Computed values

compound & symmetry & method & remark & result \\
\hline
YTaCo$_2$Sb$_2$ & Pmn2$_1$ & r2SCAN meta-GGA & - & elastic stiffness constant C$_{44}$ 57.0 GPa; elastic stiffness constant C$_{55}$ 68.1 GPa; elastic stiffness constant C$_{66}$ 98.4 GPa \\
rhombohedral NdAlO$_3$ & - & r2SCAN meta-GGA & - & elastic stiffness constant C$_{11}$ 383 GPa; elastic stiffness constant C$_{12}$ 138 GPa; elastic stiffness constant C$_{13}$ 99.9 GPa; elastic stiffness constant C$_{33}$ 426 GPa; elastic stiffness constant C$_{44}$ 129 GPa; elastic stiffness constant C$_{14}$ 35.2 GPa \\
Cu$_2$ZnSiSe$_2$S$_2$ & Fmm2 & r2SCAN meta-GGA & - & elastic stiffness constant C$_{11}$ 128 GPa; elastic stiffness constant C$_{12}$ 39.5 GPa; elastic stiffness constant C$_{13}$ 64.3 GPa; elastic stiffness constant C$_{22}$ 143 GPa; elastic stiffness constant C$_{23}$ 63.2 GPa; elastic stiffness constant C$_{33}$ 108 GPa \\
Y8NiGa2 & C2/m & r2SCAN meta-GGA & - & elastic stiffness constant C$_{11}$ 76.4 GPa; elastic stiffness constant C$_{12}$ 37.0 GPa; elastic stiffness constant C$_{13}$ 39.0 GPa; elastic stiffness constant C$_{22}$ 82.1 GPa; elastic stiffness constant C$_{23}$ 44.8 GPa; elastic stiffness constant C$_{33}$ 73.9 GPa \\
HoNiSn & Pnma & r2SCAN meta-GGA & - & elastic stiffness constant C$_{44}$ 50.7 GPa; elastic stiffness constant C$_{55}$ 53.4 GPa; elastic stiffness constant C$_{66}$ 52.4 GPa \\
Sc$_4$NSe$_2$S & P2/m & r2SCAN meta-GGA & - & elastic stiffness constant C$_{46}$ 15.6 GPa \\
Ba4In2F & I4/mmm & r2SCAN meta-GGA & - & elastic stiffness constant C$_{11}$ 38.8 GPa; elastic stiffness constant C$_{12}$ 18.3 GPa; elastic stiffness constant C$_{13}$ 15.9 GPa; elastic stiffness constant C$_{33}$ 33.9 GPa; elastic stiffness constant C$_{44}$ 8.3 GPa; elastic stiffness constant C$_{66}$ 16.4 GPa \\
Ca2Bi2O5 & P21/c & r2SCAN meta-GGA & - & elastic stiffness constant C$_{11}$ 101 GPa; elastic stiffness constant C$_{12}$ 52.2 GPa; elastic stiffness constant C$_{13}$ 33.7 GPa; elastic stiffness constant C$_{22}$ 138 GPa; elastic stiffness constant C$_{23}$ 63.0 GPa; elastic stiffness constant C$_{33}$ 117 GPa \\
CuMg$_2$InSe$_4$ & Cm & r2SCAN+rVV10 & - & elastic stiffness constant C$_{11}$ 81.2 GPa; elastic stiffness constant C$_{12}$ 39.3 GPa; elastic stiffness constant C$_{13}$ 43.3 GPa; elastic stiffness constant C$_{22}$ 84.6 GPa; elastic stiffness constant C$_{23}$ 44.2 GPa; elastic stiffness constant C$_{33}$ 77.6 GPa \\
InAlO$_3$ & Pnma & r2SCAN meta-GGA & - & elastic stiffness constant C$_{11}$ 431 GPa; elastic stiffness constant C$_{12}$ 141 GPa; elastic stiffness constant C$_{13}$ 139 GPa; elastic stiffness constant C$_{22}$ 305 GPa; elastic stiffness constant C$_{23}$ 147 GPa; elastic stiffness constant C$_{33}$ 413 GPa \\
hexagonal CsMnF3 & P63/mmc & r2SCAN+U & - & elastic stiffness constant C$_{11}$ 88.8 GPa; elastic stiffness constant C$_{12}$ 37.5 GPa; elastic stiffness constant C$_{13}$ 38.4 GPa; elastic stiffness constant C$_{33}$ 97.4 GPa; elastic stiffness constant C$_{44}$ 25.2 GPa \\
Ti6VGa & Amm2 & r2SCAN meta-GGA & - & elastic stiffness constant C$_{44}$ 56.1 GPa; elastic stiffness constant C$_{55}$ 14.3 GPa; elastic stiffness constant C$_{66}$ 67.0 GPa \\
C$_{10}$H$_{14}$CuN$_4$O$_{12}$ & P$\bar{1}$ & r2SCAN+rVV10 & - & elastic stiffness constant C$_{11}$ 48.2 GPa; elastic stiffness constant C$_{12}$ 25.4 GPa; elastic stiffness constant C$_{13}$ 27.4 GPa; elastic stiffness constant C$_{22}$ 27.5 GPa; elastic stiffness constant C$_{23}$ 17.5 GPa; elastic stiffness constant C$_{33}$ 81.5 GPa \\
GeO & Imm2 & r2SCAN+rVV10 & elastically unstable & elastic stiffness constant C$_{44}$ -4.1 GPa; elastic stiffness constant C$_{55}$ 32.1 GPa; elastic stiffness constant C$_{66}$ -3.5 GPa \\
CuCd(SeO3)2 & P21/c & r2SCAN meta-GGA & - & elastic stiffness constant C$_{11}$ 91.7 GPa; elastic stiffness constant C$_{12}$ 36.6 GPa; elastic stiffness constant C$_{13}$ 37.8 GPa; elastic stiffness constant C$_{22}$ 45.4 GPa; elastic stiffness constant C$_{23}$ 23.8 GPa; elastic stiffness constant C$_{33}$ 78.7 GPa \\
Sm(SO4)(OH) & P21/c & r2SCAN meta-GGA & - & elastic stiffness constant C$_{11}$ 160 GPa; elastic stiffness constant C$_{12}$ 48.9 GPa; elastic stiffness constant C$_{13}$ 86.7 GPa; elastic stiffness constant C$_{22}$ 174 GPa; elastic stiffness constant C$_{23}$ 70.3 GPa; elastic stiffness constant C$_{33}$ 107 GPa \\
C$_{26}$H$_{16}$N$_8$O$_2$ & P$\bar{1}$ & r2SCAN+rVV10 & - & elastic stiffness constant C$_{45}$ 1.1 GPa; elastic stiffness constant C$_{46}$ 0.2 GPa; elastic stiffness constant C$_{56}$ 5.8 GPa \\
MgRhZn$_2$ & I4/mmm & r2SCAN meta-GGA & - & elastic stiffness constant C$_{11}$ 143 GPa; elastic stiffness constant C$_{12}$ 118 GPa; elastic stiffness constant C$_{13}$ 99.6 GPa; elastic stiffness constant C$_{33}$ 174 GPa; elastic stiffness constant C$_{44}$ 75.3 GPa; elastic stiffness constant C$_{66}$ 90.6 GPa \\
C$_{26}$H$_{39}$Cl$_2$N$_2$O$_4$Sc & C2 & r2SCAN+rVV10 & - & elastic stiffness constant C$_{44}$ 4.2 GPa; elastic stiffness constant C$_{55}$ 6.9 GPa; elastic stiffness constant C$_{66}$ 5.1 GPa; elastic stiffness constant C$_{15}$ -2.3 GPa; elastic stiffness constant C$_{25}$ 1.5 GPa; elastic stiffness constant C$_{35}$ -2.2 GPa \\
TiVS$_3$ & R$\bar{3}$ & r2SCAN meta-GGA & - & elastic stiffness constant C$_{15}$ 4.9 GPa \\
VMnRhIr & Pmmm & r2SCAN meta-GGA & - & elastic stiffness constant C$_{44}$ 155 GPa; elastic stiffness constant C$_{55}$ 149 GPa; elastic stiffness constant C$_{66}$ 127 GPa \\
Ti$_4$AlSb & C2/m & r2SCAN meta-GGA & - & elastic stiffness constant C$_{46}$ 2.7 GPa \\
Ca$_3$La$_3$Si$_4$ & Amm2 & r2SCAN meta-GGA & - & elastic stiffness constant C$_{11}$ 99.1 GPa; elastic stiffness constant C$_{12}$ 34.2 GPa; elastic stiffness constant C$_{13}$ 27.3 GPa; elastic stiffness constant C$_{22}$ 123 GPa; elastic stiffness constant C$_{23}$ 17.9 GPa; elastic stiffness constant C$_{33}$ 109 GPa \\
Cu$_2$Fe$_3$V(PO$_4$)$_6$ & P1 & r2SCAN+U & - & elastic stiffness constant C$_{24}$ -8.8 GPa; elastic stiffness constant C$_{25}$ -0.9 GPa; elastic stiffness constant C$_{26}$ 28.7 GPa; elastic stiffness constant C$_{34}$ -10.8 GPa; elastic stiffness constant C$_{35}$ 19.6 GPa; elastic stiffness constant C$_{36}$ 10.7 GPa \\